DFT (PBE) gives InN (P63/mmc) a volume of the unit cell (4 atoms) of 53.38 Å³.
r2SCAN meta-GGA predicts that CoPtO2 delafossite has a volume of the unit cell (hexagonal axes) of 122.8 Å³, a number of formula units Z of 3 and a volume per atom of 10.23 Å³.
r2SCAN meta-GGA predicts that K2NaLiS2 (P-4m2) has a volume of the unit cell of 142.9 Å³ and a number of formula units Z of 1.
SevenNet-l3i5 (machine-learned potential) predicts that Pt3Ag2 (I4/mmm) has a volume of the unit cell (Z = 2) of 164.7 Å³ and a volume per atom of 16.47 Å³.
PBE+D3(BJ) predicts that As2S3 (C2/m) has a volume of the unit cell of 409.7 Å³, a number of atoms in the cell of 20 and a volume per atom of 20.49 Å³.
PET-OMat-S (machine-learned potential) gives Al7P2As3Sb2 (R3m) a volume of the unit cell (hexagonal axes) of 1029 Å³ and a number of atoms in the cell of 42.
r2SCAN meta-GGA predicts that Cu2SnP (Pmmn) has a volume of the unit cell (Z = 2) of 130.5 Å³.
r2SCAN meta-GGA predicts that LaZnP (Cmcm) has a volume of the unit cell (Z = 4) of 251.0 Å³ and a volume per atom of 20.92 Å³.
DFT-LDA gives Ni2PdSn (P63/mmc) a volume of the unit cell (8 atoms) of 110.3 Å³ and a volume per atom of 13.79 Å³.
AM05 gives HfSTe (F-43m) a volume of the unit cell (48 atoms) of 1295 Å³.
SevenNet-l3i5 (machine-learned potential) predicts that Fe3Co3Ga2 (R-3m) (remark: not the ground state) has a volume of the unit cell (hexagonal axes, Z = 3) of 282.9 Å³.
DFT (PBEsol) predicts that CsCl-type RhZn has a volume of the unit cell (2 atoms) of 26.34 Å³.
PET-OMat-S (machine-learned potential) predicts that BaGa2Te4 (Cccm) has a volume of the unit cell (Z = 4) of 1033 Å³.
r2SCAN meta-GGA gives half-Heusler ScPdBi (F-43m) a volume of the unit cell of 270.7 Å³ and a number of formula units Z of 4.
PBE+D3(BJ) gives Al2AsP (P-4m2) a volume of the unit cell of 86.16 Å³ and a number of formula units Z of 1.
r2SCAN meta-GGA predicts that Na2H4InO4Cl (P4/nmm) has a volume of the unit cell of 313.1 Å³ and a number of atoms in the cell of 24.
r2SCAN meta-GGA gives Ba4Y4Sb3As (Amm2) a volume of the unit cell of 844.5 Å³, a number of formula units Z of 2 and a volume per atom of 35.19 Å³.
DFT (PBEsol) predicts that MgAgBr3 (R-3) has a volume of the unit cell (hexagonal axes, 30 atoms) of 794.4 Å³.
DFT (PBE) gives Ag2Al3 (P-3m1) a volume of the unit cell of 91.09 Å³ and a number of atoms in the cell of 5.
r2SCAN+rVV10 predicts that Rb2PdSe16 (P-4b2) has a volume of the unit cell (Z = 2) of 1106 Å³ and a volume per atom of 29.11 Å³.
r2SCAN meta-GGA predicts that Pd2AgAs (P4/mmm) has a volume of the unit cell of 63.96 Å³ and a number of atoms in the cell of 4.
r2SCAN meta-GGA gives V64Al31SnC32 (P-6m2) a volume of the unit cell (Z = 1) of 1518 Å³.
GFN1-xTB (tight binding) predicts that NbW7 (Im-3m) has a volume of the unit cell of 266.8 Å³ and a number of formula units Z of 2.
r2SCAN meta-GGA gives YInGe2O7 (C2) a volume of the unit cell (Z = 2) of 295.1 Å³.